r²SCAN gives tetragonal V2MnFe [P4/mmm, tetragonal] a spontaneous magnetization of 0.21 T and a spin polarisation at the Fermi level of 49 %. r²SCAN gives CrNi3Rh4 [Pmma] a spontaneous magnetization of 0.24 T and a spin polarisation at the Fermi level of -60 %. r²SCAN predicts that rhombohedral Na4TlCe3S8 [R-3m, rhombohedral] has a spontaneous magnetization of 0.022 T and a spin polarisation at the Fermi level of 26 %. r²SCAN predicts that tetragonal NaCe4S5 [I4/m, tetragonal] has a spontaneous magnetization of 0.11 T and a spin polarisation at the Fermi level of 16 %. r²SCAN gives orthorhombic Fe2Co [Cmmm, orthorhombic] a spontaneous magnetization of 2.46 T and a spin polarisation at the Fermi level of -32 %. When Fe2Co (phase not stated) is measured, the saturation magnetisation is 2.43 T (298 K, saturation induction, approximate composition). r²SCAN predicts that Sc7Au2S2 [Imm2] has a spontaneous magnetization of 0.13 T and a spin polarisation at the Fermi level of 31 %. r²SCAN gives monoclinic NaYbAs2O7 [C2, monoclinic] a spontaneous magnetization of 0.075 T. r²SCAN gives tetragonal VMo5Cr4 [P4/mmm, tetragonal] a spontaneous magnetization of 0.086 T and a spin polarisation at the Fermi level of 4 %. r2SCAN+U gives monoclinic NiTaO4 [P2/c, monoclinic] a spontaneous magnetization of 0.19 T. r²SCAN predicts that tetragonal SrNiIrAs2 [I-4m2, tetragonal] has a spontaneous magnetization of 0.12 T and a spin polarisation at the Fermi level of 24 %. r²SCAN predicts that tetragonal Fe13Ir3 [P4/mmm, tetragonal] has a spontaneous magnetization of 2.27 T and a spin polarisation at the Fermi level of -19 %. r2SCAN+rVV10 predicts that orthorhombic Eu3TaAs3O [Pnma, orthorhombic] has a spontaneous magnetization of 1.20 T and a spin polarisation at the Fermi level of 98 %. r²SCAN predicts that cubic Sc11Fe4 [Fm-3m, cubic] has a spontaneous magnetization of 0.081 T and a spin polarisation at the Fermi level of -5 %. r²SCAN predicts that orthorhombic HfTi5Pd6 [Cmmm, orthorhombic] has a spontaneous magnetization of 0.020 T and a spin polarisation at the Fermi level of 1 %. r²SCAN predicts that tetragonal Ba2RhO4 [I41/acd, tetragonal] has a spontaneous magnetization of 0.11 T and a spin polarisation at the Fermi level of -84 %. r²SCAN gives CrNi6Cu [P4/mmm] a spontaneous magnetization of 0.005 T and a spin polarisation at the Fermi level of -75 %. r²SCAN gives Sc6PdIn2 [P-62m] a spontaneous magnetization of 0.19 T and a spin polarisation at the Fermi level of 67 %. r2SCAN+U gives trigonal Sr3Fe2PdO9 [P-3m1, trigonal] a spontaneous magnetization of 0.55 T and a spin polarisation at the Fermi level of -51 %. r2SCAN+rVV10 gives monoclinic Tl2MnPa2S6 [C2/m, monoclinic] a spontaneous magnetization of 0.12 T. r2SCAN+rVV10 predicts that trigonal C6H18Cl2MnN18O4 [P3, trigonal] has a spontaneous magnetization of 0.13 T. r2SCAN+U predicts that monoclinic Li4CuWO6 [C2, monoclinic] has a spontaneous magnetization of 0.11 T. r2SCAN+U predicts that rhombohedral CaNiTi(PO4)3 [R3c, rhombohedral] has a spontaneous magnetization of 0.051 T and a spin polarisation at the Fermi level of 100 %. r2SCAN+rVV10 predicts that cubic NaTl2RuCl6 [Fm-3m, cubic] has a spontaneous magnetization of 0.047 T. r²SCAN predicts that cubic MnCo3H4 [Pm-3m, cubic] has a spontaneous magnetization of 1.58 T and a spin polarisation at the Fermi level of 0.0 %. r²SCAN gives monoclinic La3AgAl [C2/m, monoclinic] a spontaneous magnetization of 0.024 T and a spin polarisation at the Fermi level of 8 %. r²SCAN gives monoclinic Gd2ZnGa3 [Cm, monoclinic] a spontaneous magnetization of 1.47 T and a spin polarisation at the Fermi level of 30 %.